First-principles data

Task: estimate the r²SCAN result for Ba2ScO4 (space group I4/mmm).
Answer: T_C 194 K, mean-field ordering temperature 281 K, Curie–Weiss temperature 277 K and spin wave (SW) bandwidth W_SW 975 meV

Task: estimate the r²SCAN result for CaPtSbO6 (space group P-31c).
Answer: T_C 166 K, mean-field ordering temperature 229 K, Curie–Weiss temperature 229 K and spin wave (SW) bandwidth W_SW 178 meV

Task: estimate the r²SCAN result for Sr3Fe2GaO9 (space group P-3m1).
Answer: T_C 352 K, mean-field ordering temperature 505 K, Curie–Weiss temperature 505 K and spin wave (SW) bandwidth W_SW 140 meV

Task: estimate the r²SCAN result for CoNiAl2 (space group P4/mmm).
Answer: T_C 231 K, mean-field ordering temperature 310 K, Curie–Weiss temperature 310 K and spin wave (SW) bandwidth W_SW 424 meV
When Co0.50Ni0.50Al (alloy, Pm-3m) is measured, the Curie-Weiss temperature is -266 K (Curie-Weiss fit with temperature-independent term, magnetic susceptibility).

Q: What does r²SCAN give for Rb2NaMnBr6 (space group Fm-3m)?
A: The T_C is 187 K, the mean-field ordering temperature is 234 K, the Curie–Weiss temperature is 234 K and the spin wave (SW) bandwidth W_SW is 41 meV.

Q: What does r2SCAN+U give for alpha-VO(TeO3)?
A: The T_C is 24 K, the mean-field ordering temperature is 61 K, the Curie–Weiss temperature is 61 K, the spin wave (SW) bandwidth W_SW is 61 meV, the magnon stiffness constant D is 45 meV Å² and the A_ex is 0.24 pJ/m.

Task: estimate the r²SCAN result for K2NiF4-type Sr2CoO4.
Answer: T_C 529 K, mean-field ordering temperature 954 K, Curie–Weiss temperature 954 K and spin wave (SW) bandwidth W_SW 417 meV
As measured, Sr2CoO4 (K2NiF4 type, I4/mmm) has a Curie temperature of 250 K (film).

Q: What does r²SCAN give for Sc12MgAl3 (space group P4/mmm)?
A: The T_C is 225 K, the mean-field ordering temperature is 362 K, the Curie–Weiss temperature is 355 K and the spin wave (SW) bandwidth W_SW is 951 meV.

Q: What does r²SCAN give for CsCl-type VRu?
A: The T_C is 456 K, the mean-field ordering temperature is 518 K, the Curie–Weiss temperature is 518 K and the spin wave (SW) bandwidth W_SW is 681 meV.

Task: estimate the r²SCAN result for Pd4PtAu (space group P4/mmm).
Answer: T_C 300 K, mean-field ordering temperature 423 K, Curie–Weiss temperature 420 K and spin wave (SW) bandwidth W_SW 544 meV

Task: estimate the r²SCAN result for Cs5BaI8 (space group I-4).
Answer: T_C 8.2 K, mean-field ordering temperature 143 K and Curie–Weiss temperature 143 K

Q: What does r2SCAN+U give for MgV4O8 (space group Cm)?
A: The T_C is 204 K, the mean-field ordering temperature is 332 K, the Curie–Weiss temperature is 286 K, the spin wave (SW) bandwidth W_SW is 268 meV, the magnon stiffness constant D is 157 meV Å² and the A_ex is 2.5 pJ/m.

Q: What does r2SCAN+U give for MnIn3O6 (space group R-3)?
A: The T_C is 51 K, the mean-field ordering temperature is 72 K, the Curie–Weiss temperature is 63 K, the spin wave (SW) bandwidth W_SW is 20 meV, the magnon stiffness constant D is 34 meV Å² and the A_ex is 0.44 pJ/m.

Task: estimate the r²SCAN result for Ba2Pt3RhO12 (space group R-3m).
Answer: T_C 200 K, mean-field ordering temperature 321 K, Curie–Weiss temperature 239 K and spin wave (SW) bandwidth W_SW 272 meV

Task: estimate the r2SCAN+U result for VF3 (space group P2_1/c).
Answer: T_C 39 K, mean-field ordering temperature 64 K, Curie–Weiss temperature 64 K, spin wave (SW) bandwidth W_SW 33 meV, magnon stiffness constant D 29 meV Å² and A_ex 0.46 pJ/m

Task: estimate the r²SCAN result for Ni2FeS4 (space group Fd-3m).
Answer: T_C 847 K, mean-field ordering temperature 986 K and Curie–Weiss temperature 986 K

Q: What does r²SCAN give for Ti3TaFe2 (space group P4/mmm)?
A: The T_C is 338 K, the mean-field ordering temperature is 434 K and the Curie–Weiss temperature is 434 K.

Task: estimate the r2SCAN+U+rVV10 result for CrRhCl6 (space group C2).
Answer: T_C 3.0 K, mean-field ordering temperature 4.3 K, Curie–Weiss temperature 4.3 K, spin wave (SW) bandwidth W_SW 1.3 meV, magnon stiffness constant D 3.5 meV Å² and A_ex 0.02 pJ/m

Q: What does r2SCAN+U give for Mn3O2F4 (space group C2)?
A: The T_C is 255 K, the mean-field ordering temperature is 473 K, the Curie–Weiss temperature is 465 K, the spin wave (SW) bandwidth W_SW is 113 meV, the magnon stiffness constant D is 43 meV Å² and the A_ex is 2.1 pJ/m.

Q: What does r²SCAN give for CaPd3V4O12 (space group R-3)?
A: The T_C is 378 K, the mean-field ordering temperature is 514 K, the Curie–Weiss temperature is 501 K and the spin wave (SW) bandwidth W_SW is 525 meV.

Task: estimate the r2SCAN+U result for SrLaCrSnO6 (space group Pc).
Answer: T_C 5.7 K, mean-field ordering temperature 7.7 K, Curie–Weiss temperature 7.7 K, spin wave (SW) bandwidth W_SW 2.5 meV, magnon stiffness constant D 5.6 meV Å² and A_ex 0.05 pJ/m

Q: What does r2SCAN+U give for BiSnMoO6 (space group P4_2nm)?
A: The T_C is 21 K, the mean-field ordering temperature is 29 K, the Curie–Weiss temperature is 29 K, the spin wave (SW) bandwidth W_SW is 33 meV, the magnon stiffness constant D is 71 meV Å² and the A_ex is 0.24 pJ/m.

Q: What does r2SCAN+U give for FeMoF5 (space group C2/c)?
A: The T_C is 45 K, the mean-field ordering temperature is 73 K, the Curie–Weiss temperature is -81 K, the spin wave (SW) bandwidth W_SW is 14 meV, the magnon stiffness constant D is 110 meV Å² and the A_ex is 0.43 pJ/m.

Task: estimate the r²SCAN result for BaPd2F11 (space group I4/mcm).
Answer: T_C 47 K, mean-field ordering temperature 92 K, Curie–Weiss temperature 92 K and spin wave (SW) bandwidth W_SW 148 meV